DFT results

formula & space group & method & result \\
\hline
SrAgHg2F8 & I-4m2 & r2SCAN & E_hull 77 meV per atom; E_coh per atom 3.18 eV/atom; D_calc 7.19 g/cm^3; formation energy with SOC -2.121 eV/atom \\
Sn5O6 & P2_1/c & r2SCAN+rVV10 & E_hull 38 meV per atom; E_coh per atom 4.69 eV/atom; D_calc 6.05 g/cm^3; formation energy with SOC -1.550 eV/atom \\
C4H8Cl2O2Sn & P2_1/c & r2SCAN+rVV10 & E_hull 179 meV per atom; E_coh per atom 4.11 eV/atom; D_calc 2.28 g/cm^3; formation energy with SOC -0.498 eV/atom \\
Ga2CaCl8 & C2/c & r2SCAN+rVV10 & E_hull 0.0 meV per atom; E_coh per atom 3.50 eV/atom; D_calc 2.58 g/cm^3 \\